{"compound": "KAuSe2", "space_group": "P4/mbm, #127", "method": "derived from AMSET without the carriers' screening of phonons (r2SCAN's bands fitted to HSE06's, with spin-orbit coupling), and from the phonons' Boltzmann equation (r2SCAN+rVV10)", "peak figure of merit with holes at 600 K for the lattice scaled from 300 K": 0.264}
{"compound": "PdSbAs", "space_group": "P213", "method": "r²SCAN", "nearest neighbours (Pd–As) [Å]": 2.56, "nearest neighbours (Sb–As) [Å]": 2.63}
{"compound": "calcium thiocyanate (Ca(SCN)2)", "space_group": "C2/c, #15", "method": "r2SCAN shifted to the HSE06 gap", "refractive index at 589 nm (at 33° from c)": 1.72, "refractive index at 589 nm (at 33° from a)": 2.10, "refractive index at 589 nm (along b)": 2.29}
{"compound": "AgCd2GaSe4", "space_group": "I-42m, #121", "system": "point defect Cd_Ag", "method": "HSE06", "remark": "further charges may be stable", "transition level above valence band (+1/0) [eV]": 1.43, "transition level below conduction band (+1/0) [eV]": 0.01}
{"compound": "Rb2Ag2NpTe4", "space_group": "C2/m, #12", "method": "r2SCAN+rVV10", "sizes of spin moments (with spin-orbit coupling, Np) [μB]": 3.18}
{"compound": "A15 vanadium-gallium", "method": "r2SCAN + SOC", "orbital moments (spins along [1 −1 −1], V) [μB]": -0.019, "orbital moments (spins along [110], V) [μB]": -0.020}
{"compound": "baddeleyite-type niobium oxynitride", "space_group": "P2_1/c, #14", "system": "point defect Co_Nb", "method": "r2SCAN with HSE06 band edges", "remark": "further charges may be stable", "transition level above valence band (+1/0) [eV]": 0.63, "transition level below conduction band (+1/0) [eV]": 2.13, "transition level above valence band (0/-1) [eV]": 1.17, "transition level below conduction band (0/-1) [eV]": 1.59, "transition level above valence band (-1/-2) [eV]": 1.48, "transition level below conduction band (-1/-2) [eV]": 1.28}
{"compound": "Sr2Sc2Ge2O", "space_group": "I4/mmm, #139", "method": "HSE06", "formation energy [eV/atom]": -1.5}
{"compound": "Zn9Ga2Al", "space_group": "P4/mmm, #123", "method": "r²SCAN", "interband ε2 (0.5 eV)": 101, "interband ε2 (0.75 eV)": 53, "interband ε2 (1 eV)": 20, "interband ε2 (1.25 eV)": 10, "interband ε2 (1.5 eV)": 6.5, "interband ε2 (2 eV)": 10}
{"compound": "GaAl3AsBi3", "space_group": "P3m1, #156", "method": "r²SCAN", "volume [Å³/atom]": 30}
{"compound": "AlCrF6", "space_group": "R-3", "method": "r2SCAN+U", "shear modulus [GPa]": 56.1, "Young's modulus [GPa]": 117, "Poisson ratio": 0.05, "density [g/cm³]": 3.58, "hydrostatic bulk modulus [GPa]": 36.5, "universal anisotropy index": 2.7}
{"compound": "Ba3CaSn2O6", "space_group": "P-3m1, #164", "method": "r²SCAN", "mean Bader charge (Ba) [e]": 1.53, "mean Bader charge (Ca) [e]": 1.56, "mean Bader charge (Sn) [e]": 1.15, "mean Bader charge (O) [e]": -1.41}
{"compound": "Rb3YNp2S6", "space_group": "C2/m, #12", "method": "r2SCAN+rVV10", "energy above hull [meV/atom]": 0.0, "cohesive energy [eV/atom]": 4.94, "density [g/cm³]": 4.99, "formation energy with spin-orbit coupling [eV/atom]": -1.948}
{"compound": "perovskite YGaO3", "space_group": "Pnma", "method": "r²SCAN", "density [g/cm³]": 6.23, "energy above competing phases [meV/atom]": 31, "cohesive energy [eV/atom]": 6.07}
{"compound": "NbSeF9", "space_group": "R3, #146", "method": "r2SCAN+rVV10", "theoretical least direct gap [eV]": 5.81}
{"compound": "PbAt2", "space_group": "R-3m, #166", "system": "2D slab, 3 monolayers", "method": "r2SCAN+rVV10+SOC", "cleavage energy [J/m2]": 0.2}